Calculated properties

Crystal & Space group & Theory & Remark & Result & experiment \\
\hline
Tl2ZrSeS2 & P2_1/m, no. 11 & r2SCAN+rVV10 & - & E_above_hull 0.0 meV per atom; cohesive energy (E_coh) 4.40 eV atom⁻¹; mass per unit volume 6.82 g/cm³; spin-orbit-corrected formation energy per atom -1.098 eV atom⁻¹ & - \\
Na2AgScF6 & R3, no. 146 & r²SCAN & - & E_above_hull 23 meV per atom; cohesive energy (E_coh) 4.56 eV atom⁻¹; mass per unit volume 3.67 g/cm³ & - \\
Tl2PdF5 & P4/mmm, no. 123 & r²SCAN & - & E_above_hull 44 meV per atom; cohesive energy (E_coh) 3.34 eV atom⁻¹; mass per unit volume 6.64 g/cm³; spin-orbit-corrected formation energy per atom -1.713 eV atom⁻¹ & - \\
CaP4 & P2_1/c, no. 14 & r²SCAN & - & E_above_hull 12 meV per atom; cohesive energy (E_coh) 3.72 eV atom⁻¹; mass per unit volume 2.35 g/cm³ & - \\
BaNpTaO6 & P-31c, no. 163 & r²SCAN & - & E_above_hull 96 meV per atom; cohesive energy (E_coh) 6.74 eV atom⁻¹; mass per unit volume 7.13 g/cm³; spin-orbit-corrected formation energy per atom -3.256 eV atom⁻¹ & - \\
AcPuN2Br & P2_1/m, no. 11 & r²SCAN & - & E_above_hull 9 meV per atom; cohesive energy (E_coh) 5.27 eV atom⁻¹; mass per unit volume 7.88 g/cm³; spin-orbit-corrected formation energy per atom -1.755 eV atom⁻¹ & - \\
Na3Sr3Sb2P & P-62m, no. 189 & r2SCAN+rVV10 & - & E_above_hull 17 meV per atom; cohesive energy (E_coh) 3.04 eV atom⁻¹; mass per unit volume 3.79 g/cm³; spin-orbit-corrected formation energy per atom -1.002 eV atom⁻¹ & - \\
KBa2LaF8 & I-4m2, no. 119 & r²SCAN & - & E_above_hull 12 meV per atom; cohesive energy (E_coh) 5.42 eV atom⁻¹; mass per unit volume 4.52 g/cm³ & - \\
Nd3TaO7 & Cmcm & r²SCAN & 4f levels left out & E_above_hull 7 meV per atom; mass per unit volume 7.63 g/cm³; spin-orbit-corrected formation energy per atom -3.567 eV atom⁻¹ & - \\
ordered NaGe0.5Si0.5S2 & Pmn2_1, no. 31 & r²SCAN & - & E_above_hull 64 meV per atom; cohesive energy (E_coh) 3.73 eV atom⁻¹; mass per unit volume 2.40 g/cm³ & - \\
NiIn(BO3)2 & P-1 & r2SCAN+U & - & E_above_hull 58 meV per atom; mass per unit volume 5.14 g/cm³ & - \\
NaGa2PaI8 & P2/m, no. 10 & r2SCAN+rVV10 & - & E_above_hull 86 meV per atom; cohesive energy (E_coh) 2.97 eV atom⁻¹; mass per unit volume 4.81 g/cm³; spin-orbit-corrected formation energy per atom -0.825 eV atom⁻¹ & - \\
Ge2SiF8 & C2/m, no. 12 & r2SCAN+rVV10 & - & E_above_hull 38 meV per atom; cohesive energy (E_coh) 4.54 eV atom⁻¹; mass per unit volume 3.39 g/cm³ & - \\
RhPSe & P2_13, no. 198 & r²SCAN & - & E_above_hull 20 meV per atom; cohesive energy (E_coh) 4.52 eV atom⁻¹; mass per unit volume 7.15 g/cm³ & density 7.26 g/cm³ (pyrite type, 298 K, ordered, X-ray density) \\
KNiScS3 & P2_1/m, no. 11 & r²SCAN & - & E_above_hull 51 meV per atom; cohesive energy (E_coh) 4.53 eV atom⁻¹; mass per unit volume 2.89 g/cm³ & - \\
MnFe3S4 & P-43m, no. 215 & r²SCAN & - & E_above_hull 98 meV per atom; cohesive energy (E_coh) 4.22 eV atom⁻¹; mass per unit volume 3.66 g/cm³ & - \\